Simulation summary

With r²SCAN+rVV10, we obtain for rhombohedral Rb2LiAlF6 in #166 a magnetic moment per atom of 0.00 μ_B/atom.
With r²SCAN+U, we obtain for cubic AgNiCrF6 in #216 a magnetic moment per atom of 0.56 μ_B/atom.
Calculations on RuVO4 in I41md with r²SCAN+U yield a magnetic moment per atom of 0.18 μ_B/atom.
Calculations on monoclinic CsGeICl2 in #8 with r²SCAN+rVV10 yield a magnetic moment per atom of 0.00 μ_B/atom.
Calculations on ErIr3B in Pm-3m with PBE (remark: 4f moments left out) yield a magnetic moment per atom of 0.00 μ_B/atom.
Calculations on cubic CsMgI3 in #221 with r²SCAN+rVV10 yield a magnetic moment per atom of 0.00 μ_B/atom.
With r²SCAN, we obtain for orthorhombic Na2AuBi in #63 a magnetic moment per atom of 0.00 μ_B/atom.
Calculations on RbInS2 in I-4m2 with r²SCAN yield a magnetic moment per atom of 0.00 μ_B/atom.
Calculations on NaBrF4 in I4/mcm with r²SCAN+rVV10 yield a magnetic moment per atom of 0.00 μ_B/atom.
With r²SCAN, we obtain for hexagonal TiSe in #187 a magnetic moment per atom of 0.00 μ_B/atom.
Calculations on Ag2FeO4 in Fddd with PBE yield a magnetic moment per atom of 0.00 μ_B/atom.
With r²SCAN+D4, we obtain for monoclinic (NS2)(AsF6) in #12 a magnetic moment per atom of 0.00 μ_B/atom.
Calculations on cubic SnF3 in #225 with PBE yield a magnetic moment per atom of 0.00 μ_B/atom.
With r²SCAN, we obtain for LiLaSi in P63/mmc a magnetic moment per atom of 0.00 μ_B/atom.
With HSEsol, we obtain for hexagonal ThNH in #194 a magnetic moment per atom of 0.00 μ_B/atom.
With r²SCAN, we obtain for rhombohedral Mn3MoO6 in #146 a magnetic moment per atom of 0.00 μ_B/atom.
Calculations on monoclinic TeSe2 in #12 with r²SCAN+D4 yield a magnetic moment per atom of 0.00 μ_B/atom.
Calculations on CdZn3N2Cl2 in Pc with r²SCAN yield a magnetic moment per atom of 0.00 μ_B/atom.
Calculations on AcAl2 in P63/mmc with r²SCAN yield a magnetic moment per atom of 0.00 μ_B/atom.
With r²SCAN+D4, we obtain for dreyerite (BiVO4) a magnetic moment per atom of 0.00 μ_B/atom.
Calculations on zinc blende ZnS with PBEsol yield a magnetic moment per atom of 0.00 μ_B/atom.
Calculations on trigonal Zr3Sn2C2 in #164 with r²SCAN yield a magnetic moment per atom of 0.00 μ_B/atom.
Calculations on tetragonal NaAlPo2 in #140 with r²SCAN+rVV10 yield a magnetic moment per atom of 0.00 μ_B/atom.
Calculations on hexagonal ThBeSi in #194 with r²SCAN yield a magnetic moment per atom of 0.00 μ_B/atom.